Calculated properties

DFT (r2SCAN) predicts that tetragonal CaCuAgSn2 (I-4m2, no. 119) has a density of states at the Fermi level with spin-orbit coupling of 0.34 per eV per atom.
DFT (r2SCAN) gives La2AgAu3Sn4 (P-4m2) a density of states at the Fermi level with spin-orbit coupling of 0.39 per eV per atom.
DFT (r2SCAN) gives monoclinic Sc5HfC4 (C2/m, no. 12) a density of states at the Fermi level with spin-orbit coupling of 0.19 per eV per atom and a binding energy per atom relative to free atoms (SOC included) of 6.33 eV atom⁻¹.
DFT (r2SCAN) predicts that orthorhombic Ce2Np2S7 (Imm2, no. 44) has a density of states at the Fermi level with spin-orbit coupling of 0.80 per eV per atom.